DFT results

DFT-LDA run on monoclinic BaTaNb2O6 in Cm, monoclinic finished: unit cell volume (20 atoms) = 253.6 Å³
r²SCAN run on tetragonal NbZn2Ga in P42/mmc, tetragonal finished: unit cell volume = 119.7 Å³, number of atoms in the cell = 8
PET-OMat-S+D3(BJ) (machine-learned potential) run on orthorhombic C2N2Se2 in P212121, orthorhombic finished: unit cell volume (Z = 4) = 486.5 Å³
r2SCANh run on tetragonal Sr2HfTiO6 in I4/m, tetragonal finished: unit cell volume (20 atoms) = 254.0 Å³
DFT-LDA run on PdGe in P63/mmc finished: unit cell volume (Z = 2) = 64.63 Å³
r²SCAN run on monoclinic TaNb2Os4Ir in P2/m, monoclinic finished: unit cell volume (8 atoms) = 124.4 Å³
GGA-PBEsol run on Rb2LiAlH6 in Fm-3m finished: unit cell volume (Z = 4) = 506.8 Å³
GGA-PBEsol run on rhombohedral KYIn2Cl6 in R3, rhombohedral finished: unit cell volume (hexagonal axes, 30 atoms) = 962.4 Å³
r²SCAN run on tetragonal LuCo2Ge2 in I4/mmm, tetragonal finished: unit cell volume (10 atoms) = 150.2 Å³, volume per atom = 15.02 Å³
MACE-MPA-0 (machine-learned potential) run on BaV2O6 in C222 finished: unit cell volume (Z = 6) = 905.4 Å³
r²SCAN run on trigonal KTaTeO6 in P-31c, trigonal finished: unit cell volume (18 atoms) = 286.0 Å³
r2SCAN+U run on VCl2 in C2/c finished: unit cell volume = 524.6 Å³, number of atoms in the cell = 24
GGA-PBEsol run on NiZnAs in P4/nmm finished: unit cell volume = 84.61 Å³, number of formula units Z = 2, volume per atom = 14.10 Å³
r²SCAN run on monoclinic La2TaNbS8 in C2, monoclinic finished: unit cell volume = 566.5 Å³, number of formula units Z = 2
HSE run on tetragonal K2MgGeTe4 in I-42m, tetragonal finished: unit cell volume (16 atoms) = 541.6 Å³
r2SCAN+rVV10 run on tetragonal Sr2PdAu3Sb4 in P-4m2, tetragonal finished: unit cell volume = 248.6 Å³, number of formula units Z = 1